Crystal	Symmetry	Theory	Result
Sr2CaAg3Sn4	P-4m2	r2SCAN	unit-cell volume 273.6 Å³; number of formula units Z 1; volume per atom 27.36 Å³
CaZn3Ge2	C2/m	PET-MAD-S 1.6 (machine-learned potential)	conventional cell volume 446.5 Å³; number of formula units Z 4
Tl2MnSiSe4	I-42m	r2SCAN	volume of the unit cell 428.5 Å³; number of formula units Z 2
Pt3Cu	I4/mmm	rSCAN	volume of the conventional unit cell (Z = 2) 115.9 Å³; volume per atom 14.49 Å³
MgCd3SeTe3	P3m1	PET-MAD-S 1.6 (machine-learned potential)	unit-cell volume 266.0 Å³; number of formula units Z 1
A15 V3Si	-	r2SCAN	unit cell volume 102.3 Å³; number of formula units Z 2
MgZn4Be3Te8	P-4	r2SCAN	unit-cell volume (16 atoms) 429.0 Å³
Cd2Zn3S4Te	R3m	Stillinger-Weber (force field)	unit cell volume (hexagonal axes) 699.8 Å³; number of atoms in the cell 30; volume per atom 23.33 Å³
stannite Cu2HgSiTe4	I-42m	PBEsol	cell volume V (Z = 2) 440.0 Å³
BaPdAg	P213	PBE	volume of the conventional unit cell 360.8 Å³; number of atoms in the cell 12
Zr6C	P-31m	HSEsol	unit cell volume 145.0 Å³; number of formula units Z 1
MgTiCu2	P4/nmm	r2SCAN	unit cell volume 117.8 Å³; number of formula units Z 2